First-principles data

Within PBEsol, GaPdSc (P-6m2) is found to have a unit cell volume (3 atoms) of 50.71 Å³.